Computed values

Q: What does DFT-r2SCAN give for AlCoCuNb in F-43m?
A: The states at the Fermi level per eV per atom of its element (Nb 4d) is 0.12, the states at the Fermi level per eV per atom of its element (Co 3d) is 0.21, the states at the Fermi level per eV per atom of its element (Cu 3d) is 0.033 and the states at the Fermi level per eV per atom of its element (Al 3p) is 0.040.